First-principles data

We ran r2SCAN+rVV10 on monoclinic Cl6ScU (C2/m, No. 12) and found that its valence-band density-of-states effective mass is 28 mₑ, its effective density of states at the valence band edge at 300 K is 3.7e+21 per cm³ and its ΔE to next VB (same spin) is 0.00 eV. We ran r2SCAN+rVV10 on monoclinic NaO2Se (P2/c, No. 13) and found that its valence-band density-of-states effective mass is 3.4 mₑ, its effective density of states at the valence band edge at 300 K is 1.5e+20 per cm³ and its VB1–VB2 splitting is 0.00 eV. We ran r2SCAN+rVV10 on HfZr2S6 (C2/m) and found that its valence-band density-of-states effective mass is 2.9 mₑ, its effective density of states at the valence band edge at 300 K is 1.3e+20 per cm³ and its VB1–VB2 splitting is 0.12 eV. When orthorhombic F4GeNi (Pmn2_1, No. 31) is calculated with r2SCAN+U, the valence-band density-of-states effective mass is 8.9 mₑ, the effective density of states at the valence band edge at 300 K is 6.7e+20 per cm³ and the ΔE to next VB (same spin) is 0.00 eV.